First-principles data

compound, symmetry, functional, result
Cs3Sc4S8, "R-3m, rhombohedral", r2SCAN, "cell volume (hexagonal axes, 45 atoms) 1215 Å³"
Mn2FeCl6, Pnnm, r2SCAN+U, unit cell volume (Z = 2) 400.0 Å³
Li2Ta2SeTe3, "P3m1, trigonal", PBEsol, conventional cell volume (8 atoms) 166.7 Å³
Li7Ag3Ga2Sn4, "P-43m, cubic", r2SCAN+rVV10, unit-cell volume 285.1 Å³; number of atoms in the cell 16